DFT results

r2SCAN predicts that Rb<sub>4</sub>CdP<sub>2</sub> (space group R-3m) has a hole effective mass (harmonic mean over directions) of 2.165 m_0. r2SCAN+D4 predicts that Rb2TeS2F4 (space group C2/m) (remark: doubtful) has a hole effective mass (harmonic mean over directions) of 2.742 m_0.